Computed values

Crystal  Symmetry  Theory  Remark  Net magnetic moment [μB/formula unit]
Sc2GeTe4  C2/m  r2SCANh  -  0.00
Ag$_{2}$CdSe$_{2}$SiTe$_{2}$  C2  r2SCAN+rVV10  -  0.00
Cu$_{2}$KS$_{4}$V  Ama2  GGA-PBE  -  0.00
Ta4RhFe3  P4/mmm  r²SCAN  another spin order may be lower  4.12
MnPd3O4  Cmmm  HSE  -  0.00
NNiYb  P4$_{2}$/mmc  r²SCAN  the magnetic order is undecided  0.00
GaLaN$_{2}$  Pmmn  r²SCAN  -  0.00
Fe2OSe  P4/mmm  PBE+D2  not the ground state  6.41
BHoNi$_{2}$  Pnma  r2SCAN+rVV10  4f moments left out  0.00
In$_{2}$Se$_{3}$Zn  R3m  r²SCAN  -  0.00
Co6BSi2  P-62m  GGA-PBEsol  other calculations of this phase find no net moment  4.26
Sc2MoN  P4/nmm  r²SCAN  -  0.00